First-principles data

| Crystal | Space group | Case | Functional | Remark | Result |
|---|---|---|---|---|---|
| trigonal AlGaAg2O4 | P-3m1 | O-site vacancy (V_O), 2d position, fractional coordinates 1/3, 2/3, 0.08 | DD-RSH-CAM | further charges may be stable | (+/2+) charge transition level above the VBM 1.50 eV; (+/2+) charge transition level below the CBM 1.58 eV; (0/+) charge transition level above the VBM 1.97 eV; (0/+) charge transition level below the CBM 1.10 eV |
| trigonal SnCoNiF6 | P312 | - | r²SCAN+U | - | minimum nickel–fluorine bond distance d_min 2.01 angstrom; minimum cobalt–fluorine bond distance d_min 2.05 angstrom; minimum tin–fluorine bond distance d_min 2.41 angstrom |